Calculated properties

r²SCAN gives SrSc2F8 [C2/m] an energy of formation of -4.3 eV per atom. r²SCAN gives palladium diphosphide [R-3, no. 148] an energy of formation of -0.2 eV per atom. r²SCAN gives Li2N2Th [P-3, no. 147] an energy of formation of -1.2 eV per atom. r²SCAN+rVV10 gives B2Co3Lu [P6/mmm, no. 191] an energy of formation of -0.5 eV per atom. r²SCAN+U gives Cr2F5O [C2, no. 5] an energy of formation of -2.7 eV per atom. MACE-MPA-0 (machine-learned potential) predicts that Ta2Zr2Si3Ge [Pm] (remark: doubtful: it relaxed to a cell whose proportions differ from the given one's by over 8%) has an energy of formation of -0.4 eV per atom. r²SCAN+rVV10 predicts that ordered Cs0.5Li0.5AgPo [C2/m, no. 12] has an energy of formation of -0.6 eV per atom. PBEsol gives TaW7 [Im-3m, no. 229] an energy of formation of -0.1 eV per atom.